r²SCAN+U predicts that Na2BaCoV2O8 (#147) has a Ba 5p PDOS per atom integrated over occupied states of 5.9, an occupied Ba 5p band centre relative to the VBM of -11.05 eV, a Co 3d PDOS per atom integrated over occupied states of 7.1, an occupied Co 3d band centre relative to the VBM of -2.53 eV, a V 3d PDOS per atom integrated over occupied states of 3.0 and an occupied V 3d band centre relative to the VBM of -3.73 eV.
hybrid DFT (HSE06) predicts that a randomly mixed alloy of CuGaxB1−xSe2 (x = 0.75) (#122) has a calculated band gap with SOC of 1.60 eV.
DFT (r2SCAN) gives Sr2Au6GeSi (#59) a D(EF) with spin-orbit interaction of 0.37 per eV per atom.
DFT (r2SCAN) predicts that Nb5B6 (#65) (T = 600 K) (remark: metallic, and in good metals electrons carry most of the heat; by r2SCAN, their part is 59 W/(m K) at 300 K; the lattice part leaves out scattering by electrons, so may be too high) has a phonon thermal conductivity of 40 W m-1 K-1, an isotope-pure lattice thermal conductivity (LTC) of 42 W m-1 K-1, a polycrystalline lattice thermal conductivity (100 nm grain size) of 23 W m-1 K-1, a thermal diffusivity α (lattice only) of 12 mm²/s, a CV/V of 3.48 MJ/(m³ K) and a heat-capacity-weighted anharmonic linewidth-to-frequency ratio in percent of 0.72.